Formula	Space group	Case	Method	Remark	Result
HgCd₃Se₄	P4̄3m	interstitial Cd, under the most favorable growth conditions for the defect	r2SCAN+rVV10 with HSE06 band edges	further charges may be stable	defect formation energy of the +2 charge state for E_F at the valence band edge -0.31 eV; defect formation energy of the +1 charge state for E_F at the valence band edge 0.72 eV; defect formation energy of the 0 charge state for E_F at the valence band edge 1.78 eV
Sc2WO6	P42/mnm	Sc vacancy, in the growth that favours it most	r2SCAN with HSE06 band edges	-	defect formation energy of the +2 charge state for E_F at the valence band edge 3.03 eV; defect formation energy of the +1 charge state for E_F at the valence band edge 4.02 eV; defect formation energy of the 0 charge state for E_F at the valence band edge 5.04 eV; defect formation energy of the -3 charge state for E_F at the valence band edge 7.77 eV
chalcopyrite InGaP₂	-	H interstitial, under the most favorable growth conditions for the defect	r2SCAN with HSE06 band edges	-	defect formation energy of the +1 charge state for E_F at the valence band edge 0.93 eV; defect formation energy of the -1 charge state for E_F at the valence band edge 3.52 eV
MgZn2N2	P-3m1	Al on Zn's site, in equilibrium with the phases into which the crystal would decompose	r2SCAN with HSE06 band edges	-	defect formation energy of the 0 charge state for E_F at the valence band edge 0.81 eV
luzonite-type InGa₃As₄	-	interstitial As, under the most favorable growth conditions for the defect	r2SCAN+rVV10 with HSE06 band edges	-	defect formation energy of the +3 charge state for E_F at the valence band edge 3.18 eV; defect formation energy of the +2 charge state for E_F at the valence band edge 3.14 eV; defect formation energy of the +1 charge state for E_F at the valence band edge 2.18 eV; defect formation energy of the 0 charge state for E_F at the valence band edge 3.18 eV; defect formation energy of the -1 charge state for E_F at the valence band edge 4.20 eV
Hg2ZnTe3	Cc	interstitial Hg, in the growth that favours it most	r2SCAN+rVV10 with HSE06 band edges	further charges may be stable	defect formation energy of the +2 charge state for E_F at the valence band edge 0.59 eV; defect formation energy of the +1 charge state for E_F at the valence band edge 1.24 eV; defect formation energy of the 0 charge state for E_F at the valence band edge 1.89 eV
tetragonal yttrium niobate	-	Mg substitutional on Y, under the most favorable growth conditions for the defect	r2SCAN with HSE06 band edges	-	defect formation energy of the +1 charge state for E_F at the valence band edge 1.26 eV; defect formation energy of the -1 charge state for E_F at the valence band edge 3.47 eV
Ba₂B₄Se₁₃	P2₁/c	Cl substitutional on Se, 4e site at (0.46, 0.23, 0.94), most favorable growth conditions for the defect	r2SCAN with HSE06 band edges	-	defect formation energy of the +1 charge state for E_F at the valence band edge 0.56 eV; defect formation energy of the 0 charge state for E_F at the valence band edge 1.30 eV; defect formation energy of the -1 charge state for E_F at the valence band edge 2.18 eV
PtSnSe	Pca2₁	F substitutional on Se, under the most favorable growth conditions for the defect	r2SCAN with HSE06 band edges	further charges may be stable	defect formation energy of the +1 charge state for E_F at the valence band edge 0.76 eV; defect formation energy of the 0 charge state for E_F at the valence band edge 1.40 eV
parawollastonite (calcium metasilicate)	P2₁/c	interstitial Ca, under the most favorable growth conditions for the defect	r2SCAN with HSE06 band edges	further charges may be stable	defect formation energy of the +2 charge state for E_F at the valence band edge -6.09 eV; defect formation energy of the 0 charge state for E_F at the valence band edge 5.71 eV
InAl₂Sb₃	Cc	Pm substitutional on In, under the most favorable growth conditions for the defect	r2SCAN+rVV10 with HSE06 band edges	-	defect formation energy of the 0 charge state for E_F at the valence band edge 2.33 eV; defect formation energy of the -1 charge state for E_F at the valence band edge 3.99 eV; defect formation energy of the -2 charge state for E_F at the valence band edge 5.75 eV
Cu₂InAlS₄	I4̄2m	In vacancy, under the most favorable growth conditions for the defect	r2SCAN with HSE06 band edges	further charges may be stable	defect formation energy of the +1 charge state for E_F at the valence band edge 3.01 eV; defect formation energy of the 0 charge state for E_F at the valence band edge 3.07 eV; defect formation energy of the -1 charge state for E_F at the valence band edge 3.37 eV; defect formation energy of the -3 charge state for E_F at the valence band edge 5.12 eV
SrAl₂GeO₆	C2/c	Ni substitutional on Al, under the most favorable growth conditions for the defect	r2SCAN with HSE06 band edges	-	defect formation energy of the -1 charge state for E_F at the valence band edge 4.44 eV; defect formation energy of the -2 charge state for E_F at the valence band edge 10.05 eV; defect formation energy of the -3 charge state for E_F at the valence band edge 15.79 eV
Ca₃AsCl₃	Pm3̄m	Li substitutional on Ca, under the most favorable growth conditions for the defect	r2SCAN+rVV10 with HSE06 band edges	further charges may be stable	defect formation energy of the 0 charge state for E_F at the valence band edge 1.33 eV; defect formation energy of the -1 charge state for E_F at the valence band edge 1.92 eV
AlTaO₄ (aluminum tantalate)	C2/m	Al vacancy, under the most favorable growth conditions for the defect	r2SCAN with HSE06 band edges	further charges may be stable	defect formation energy of the +1 charge state for E_F at the valence band edge 4.83 eV; defect formation energy of the 0 charge state for E_F at the valence band edge 6.55 eV; defect formation energy of the -1 charge state for E_F at the valence band edge 8.12 eV; defect formation energy of the -2 charge state for E_F at the valence band edge 9.81 eV; defect formation energy of the -3 charge state for E_F at the valence band edge 12.39 eV
K3NbSe4	Pnma	Hf on Nb's site, in the growth that favours it most	r2SCAN+rVV10 with HSE06 band edges	further charges may be stable	defect formation energy of the +1 charge state for E_F at the valence band edge 1.26 eV; defect formation energy of the 0 charge state for E_F at the valence band edge 0.74 eV; defect formation energy of the -1 charge state for E_F at the valence band edge 1.57 eV
2H-tungsten diselenide	-	N interstitial, under the most favorable growth conditions for the defect	r2SCAN+rVV10 with HSE06 band edges	-	defect formation energy of the +1 charge state for E_F at the valence band edge 3.26 eV; defect formation energy of the 0 charge state for E_F at the valence band edge 3.36 eV; defect formation energy of the -1 charge state for E_F at the valence band edge 4.01 eV
Cu₂SiS₃	Cmc2₁	Mg substitutional on Cu, under the most favorable growth conditions for the defect	r2SCAN with HSE06 band edges	-	defect formation energy of the +1 charge state for E_F at the valence band edge 0.00 eV
YB3O6	Ibam	Mg on Y's site, in the growth that favours it most	r2SCAN with HSE06 band edges	further charges may be stable	defect formation energy of the +1 charge state for E_F at the valence band edge 3.67 eV; defect formation energy of the 0 charge state for E_F at the valence band edge 3.16 eV; defect formation energy of the -1 charge state for E_F at the valence band edge 4.54 eV
Zn₂TeSe	Cm	N substitutional on Se, Wyck. 2a, frac. coords. 0.18 0 0.05, most defect-favoring growth limit	r2SCAN+rVV10 with HSE06 band edges	-	defect formation energy of the 0 charge state for E_F at the valence band edge 2.33 eV; defect formation energy of the -1 charge state for E_F at the valence band edge 2.38 eV
delafossite AgAlO2	R-3m	Si on Al's site, in equilibrium with the phases into which the crystal would decompose	r2SCAN with HSE06 band edges	further charges may be stable	defect formation energy of the 0 charge state for E_F at the valence band edge 2.57 eV
MgCdSe2	R3m	Cd on Mg's site, in the growth that favours it most	r2SCAN+rVV10 with HSE06 band edges	-	defect formation energy of the 0 charge state for E_F at the valence band edge -0.03 eV
Na8Ga2O7	P21/c	Na vacancy, site 4e at 0.16 0.5 0.48, in the growth that favours it most	r2SCAN with HSE06 band edges	further charges may be stable	defect formation energy of the +1 charge state for E_F at the valence band edge 1.71 eV; defect formation energy of the 0 charge state for E_F at the valence band edge 0.92 eV; defect formation energy of the -1 charge state for E_F at the valence band edge 2.57 eV
Pb4Zr3TiO12	P1	Pb vacancy, site 1a at 0.24 0.5 0.74, in the growth that favours it most	r2SCAN with HSE06 band edges	further charges may be stable	defect formation energy of the -2 charge state for E_F at the valence band edge 4.00 eV
CuHgSeBr	Pmma	Mg substitutional on Cu, in equilibrium with the host's decomposition products	r2SCAN+rVV10 with HSE06 band edges	-	defect formation energy of the +1 charge state for E_F at the valence band edge 0.57 eV; defect formation energy of the 0 charge state for E_F at the valence band edge 2.26 eV; defect formation energy of the -1 charge state for E_F at the valence band edge 3.57 eV
AgCd₂GaS₄	I4̄2m	antisite Ag on the Cd sublattice, under the most favorable growth conditions for the defect	r2SCAN with HSE06 band edges	-	defect formation energy of the -1 charge state for E_F at the valence band edge 1.39 eV
Cu₂MgSnTe₄	I4̄2m	Te vacancy, under the most favorable growth conditions for the defect	r2SCAN+rVV10 with HSE06 band edges	further charges may be stable	defect formation energy of the 0 charge state for E_F at the valence band edge 1.65 eV
CdSnF₆	R3̄	Al substitutional on Sn, under the most favorable growth conditions for the defect	r2SCAN with HSE06 band edges	further charges may be stable	defect formation energy of the +1 charge state for E_F at the valence band edge 1.61 eV; defect formation energy of the -1 charge state for E_F at the valence band edge 3.94 eV
BaAs2	Pc	Si on As's site, site 2a at 0.11 0.49 0.24, in the growth that favours it most	r2SCAN+rVV10 with HSE06 band edges	-	defect formation energy of the +1 charge state for E_F at the valence band edge 1.74 eV; defect formation energy of the 0 charge state for E_F at the valence band edge 1.72 eV; defect formation energy of the -1 charge state for E_F at the valence band edge 1.75 eV
Sr₂Ti₃O₈	C2/m	F substitutional on O, Wyckoff position 8j (0.1, 0.22, 0.89), chemical potential limit giving the lowest defect formation energy	r2SCAN with HSE06 band edges	further charges may be stable	defect formation energy of the +1 charge state for E_F at the valence band edge -3.59 eV
Rb₂AgNbS₄	Fddd	W substitutional on Nb, under the most favorable growth conditions for the defect	r2SCAN+rVV10 with HSE06 band edges	-	defect formation energy of the +1 charge state for E_F at the valence band edge -0.74 eV; defect formation energy of the 0 charge state for E_F at the valence band edge 1.10 eV; defect formation energy of the -1 charge state for E_F at the valence band edge 3.98 eV
CaInF₅	C2/c	interstitial F, under the most favorable growth conditions for the defect	r2SCAN with HSE06 band edges	-	defect formation energy of the +1 charge state for E_F at the valence band edge 0.49 eV; defect formation energy of the 0 charge state for E_F at the valence band edge 1.55 eV; defect formation energy of the -1 charge state for E_F at the valence band edge 3.45 eV